Calculated properties

| Crystal | Symmetry | System | Theory | Remark | Result |
|---|---|---|---|---|---|
| CaNi2Ga | P63/mmc | (10-10) surface, 10.6 Å film | LDA | - | calculated band gap 0.00 eV |
| C$_{14}$H$_{14}$N$_{6}$O | Cc | - | r²SCAN+rVV10 | - | electrons per atom (filled shells, C 2p) 2.8; band centre from the valence band top (filled shells, C 2p) -4.30 eV; electrons per atom (filled shells, H 1s) 0.7; band centre from the valence band top (filled shells, H 1s) -5.93 eV; electrons per atom (filled shells, O 2p) 4.4; band centre from the valence band top (filled shells, O 2p) -3.39 eV |
| C$_{16}$H$_{20}$FeN$_{14}$S$_{2}$ | P$\bar{1}$ | - | r²SCAN+rVV10 | - | elastic constant (C24) -0.3 GPa; elastic constant (C25) -2.5 GPa; elastic constant (C26) 2.6 GPa; elastic constant (C34) -8.8 GPa; elastic constant (C35) -6.1 GPa; elastic constant (C36) 4.3 GPa |
| Fm-3m PbS(100) on P212121 As2O5(100) | - | - | r²SCAN+rVV10 with HSE06 band edges | - | valence offset (film less substrate) 3.11 eV |
| Nd6PuO12 | R-3 | - | HSE06 | 4f levels left out | calculated least direct gap 2.71 eV |
| Ge1 Nb3 V2 | Cmmm | - | BLYP | doubtful: it includes the strain energy of another functional's geometry | energy of mixing from V5Ge and Nb5Ge in the Cmmm structure 42.65 meV/atom |
| ZnAlON | Pna21 | - | r²SCAN+U, scaled to measurement | - | energy of Mn²⁺'s emission from r2SCAN+U 2.09 eV |
| Li3AgAl4O8 | R-3m | - | SevenNet-0 (machine-learned potential) | - | formation energy -2.40 eV/atom |
| K7 P3 | P6$_{3}$/mmc | - | DD-r²SCANH | - | excess of the least direct gap over the band gap by DD-r2SCANH 0.00 eV |
| Os1 P1 Zr1 | Pnma | - | r2SCAN | - | electrons per atom (filled shells, Zr 4d) 3.2; band centre from the Fermi level (filled shells, Zr 4d) -3.04 eV; electrons per atom (filled shells, Os 5d) 7.0; band centre from the Fermi level (filled shells, Os 5d) -3.18 eV; electrons per atom (filled shells, P 3p) 3.5; band centre from the Fermi level (filled shells, P 3p) -5.55 eV |
| Ba3SrPtBi2 | Immm | - | r²SCAN+rVV10 shifted to the HSE06 gap | - | refractive index at long wavelengths 3.52; electronic permittivity 12.4; refractive index at 589 nm 3.63; birefringence at long wavelengths 0.377; birefringence at 589 nm 1.237; onset of direct absorption at 1 per μm 1.08 eV |
| Co1 Ru7 | Fm$\bar{3}$m | on the lattice of CoNi7 | r2SCAN | - | net magnetic moment 0.00 μB/atom |